{"formula": "P2Se", "sg": "P21/m", "xc": "PET-MAD-S 1.6+D3(BJ) (machine-learned potential)", "conventional cell volume (Z = 2) [Å³]": 125.2}
{"formula": "Cu4Sn2BiSb", "sg": "F222", "xc": "r2SCAN meta-GGA", "unit cell volume [Å³]": 642.7, "number of formula units Z": 4}
{"formula": "GaBSb2", "sg": "P-4m2", "xc": "PET-OMAD-S+D3(BJ) (machine-learned potential)", "unit cell volume [Å³]": 88.19, "number of formula units Z": 1}
{"formula": "TaTiVWS8", "sg": "P2/m", "xc": "rev-vdW-DF2", "unit cell volume [Å³]": 217.9, "number of atoms in the cell": 12}
{"formula": "Ta2Nb2Cr3", "sg": "P3m1", "xc": "HSE06 hybrid DFT", "unit-cell volume [Å³]": 106.5, "number of atoms in the cell": 7}
{"formula": "CaTiGeO5", "sg": "C2/c", "xc": "DFT (PBEsol)", "unit cell volume (32 atoms) [Å³]": 385.0}
{"formula": "FeNbO3F2", "sg": "Cmcm", "xc": "PBE+U", "volume of the conventional unit cell [Å³]": 381.1, "number of formula units Z": 4}
{"formula": "ordered Ta0.5Nb0.5S2", "sg": "P1", "xc": "r²SCAN+D3(BJ)", "unit-cell volume (24 atoms) [Å³]": 466.2}
{"formula": "Ga3AlN3P", "sg": "P3m1", "xc": "DFT (PBEsol)", "volume of the conventional unit cell (8 atoms) [Å³]": 105.6}
{"formula": "delta-Al3Ni2", "sg": "P-3m1", "xc": "DFT (PBE)", "cell volume (5 atoms) [Å³]": 69.42}
{"formula": "RbZr4Cl5", "sg": "P2/c", "xc": "r²SCAN+rVV10", "unit cell volume [Å³]": 998.0, "number of formula units Z": 4}
{"formula": "VTcBr2Cl4", "sg": "C2", "xc": "r²SCAN+U+rVV10", "unit-cell volume (Z = 2) [Å³]": 390.4}
{"formula": "MgSn2As2", "sg": "R-3m", "xc": "AM05", "conventional cell volume (hexagonal axes) [Å³]": 362.9, "number of atoms in the cell": 15}
{"formula": "GeSiO4", "sg": "Ima2", "xc": "r2SCAN meta-GGA", "unit cell volume [Å³]": 486.2, "number of atoms in the cell": 24}
{"formula": "Mo2RhNi5", "sg": "Amm2", "xc": "r2SCAN meta-GGA", "volume of the unit cell [Å³]": 192.7, "number of formula units Z": 2, "volume per atom [Å³]": 12.04}
{"formula": "alpha-quartz germanium dioxide", "sg": "P3221", "xc": "DFT (PBEsol)", "unit cell volume (9 atoms) [Å³]": 122.6, "volume per atom [Å³]": 13.62}
{"formula": "Fe8Co7Pd", "sg": "P4/mmm", "xc": "DFT (PBE)", "unit-cell volume [Å³]": 188.3, "number of formula units Z": 1}
{"formula": "MnCd3Se4", "sg": "P-42m", "xc": "MACE-MPA-0 (machine-learned potential)", "cell volume [Å³]": 232.9, "number of atoms in the cell": 8}
{"formula": "TiAlO3", "sg": "R3c", "xc": "PET-OMat-S (machine-learned potential)", "cell volume (hexagonal axes) [Å³]": 292.5, "number of atoms in the cell": 30}
{"formula": "Cu2MgSiSeSTe2", "sg": "Cm", "xc": "HSE12+SOC", "conventional cell volume [Å³]": 383.8, "number of atoms in the cell": 16}
{"formula": "TaWV2C4", "sg": "P2/m", "xc": "PET-OMat-S (machine-learned potential)", "unit cell volume [Å³]": 79.97, "number of atoms in the cell": 8}
{"formula": "Pt2GeSi", "sg": "Pmc21", "xc": "DFT (PBEsol)", "cell volume [Å³]": 248.7, "number of formula units Z": 4}
{"formula": "Gd2Ge2O7", "sg": "C2/m", "xc": "r2SCAN meta-GGA", "cell volume V [Å³]": 319.9, "number of atoms in the cell": 22}
{"formula": "CsBa2AsH2", "sg": "P-3m1", "xc": "r²SCAN+D3", "unit-cell volume (6 atoms) [Å³]": 191.8}